mullite-type Mn₂BiO₅; r²SCAN+U; volume of the unit cell (32 atoms) 374.7 Å³; volume per atom 11.71 Å³
NaBi3O4Cl2 in Amm2; r2SCAN meta-GGA; volume of the unit cell (Z = 2) 370.6 Å³
SiO₂ in P6₂22, #180; DFT (PBEsol); volume of the unit cell 126.2 Å³; number of atoms in the cell 9
Al₅NiRu₄ in P4/mmm, #123; MACE-MPA-0 (machine-learned potential); volume of the unit cell (10 atoms) 133.3 Å³; volume per atom 13.33 Å³
SnGeO₄ in P321, #150; rigid-ion Morse (force field); volume of the unit cell 277.6 Å³; number of formula units Z 2
Al₃YN₄ in Pca2₁, #29; r2SCAN meta-GGA; volume of the unit cell (Z = 8) 749.4 Å³; volume per atom 11.71 Å³
hexagonal close-packed Mg; r²SCAN+rVV10; volume of the unit cell 44.94 Å³; number of atoms in the cell 2; volume per atom 22.47 Å³
ThTe₂Br₂ in C2/m, #12; rev-vdW-DF2; volume of the unit cell 683.6 Å³; number of formula units Z 4
Sc₄N₃Br in P6₃/mmc, #194; r²SCAN+rVV10; volume of the unit cell 215.5 Å³; number of atoms in the cell 16
NiBaF₄ in Cmc2₁, #36; r²SCAN+D4; volume of the unit cell (Z = 4) 344.4 Å³; volume per atom 14.35 Å³
InCsSe₂ in C2/c, #15; r2SCAN meta-GGA; volume of the unit cell 615.9 Å³; number of formula units Z 4
Al₃ScO₆ in P3̄m1, #164; SevenNet-l3i5 (machine-learned potential); volume of the unit cell (10 atoms) 99.65 Å³
RhMnTi₂ in P4/mmm, #123; RPBE; volume of the unit cell 57.15 Å³; number of formula units Z 1
beta-GaLiO₂; DFT (PBEsol); volume of the unit cell 173.0 Å³; number of formula units Z 4
La₂OSe₂ in Cmcm, #63; SevenNet-l3i5+D3(BJ) (machine-learned potential); volume of the unit cell 482.2 Å³; number of formula units Z 4
Rh₂Nb₂B₃ in P6₃/mmc, #194; r2SCAN meta-GGA; volume of the unit cell 161.0 Å³; number of formula units Z 2; volume per atom 11.50 Å³